DFT results

According to DFT (r2SCAN), monoclinic La$_3$N$_6$NbY$_2$ (space group C2/m, No. 12) has a ρλ along the worst axis of 20.3 ×10⁻¹⁶ Ω m².
At the r²SCAN+rVV10 level, β-YF3-structured YF$_3$ (010) covered by La (001) (remark: this method failed a lab check: a work of adhesion's change between two substrates) shows an interface separation energy of 0.68 J m-2, a W$_{ad}$ (capped at 2γ_metal) of 0.68 J m-2 and an equilibrium contact angle of 101 degrees.